GGA-PBE gives Rb2Na3InS4 in P42/mcm, no. 132 a conventional cell volume of 596.2 Å³, a number of formula units Z of 2 and a volume per atom of 29.81 Å³.
r²SCAN gives ScMoC2 in R-3m a volume of the conventional unit cell (hexagonal axes) of 133.1 Å³ and a number of atoms in the cell of 12.